Simulation summary

SrLa2Zn (P4/mmm) was studied in DFT-r2SCAN, where its volume equals 37.1 Å³/atom.
the lead ruthenium oxide PbRu2O6 (P-31m, #162) (same cell size and shape as PbMn2O6) was studied in DFT-PBEsol (remark: without LO-TO splitting), where its highest optical phonon frequency at Γ equals 641 cm^-1.
Within DFT-HSE06, HgZn3Te4 (Pmn21) is found to have a calculated direct gap E_g^dir of 1.65 eV, a calculated energy gap including spin-orbit interaction of 1.35 eV and a calculated smallest direct gap including spin–orbit coupling (SOC) of 1.35 eV.
Within DFT-PBEsol, Hf4CB3 (Pm-3m, #221) is found to have an electrical resistivity at 300 K of 8.0 μΩ-cm.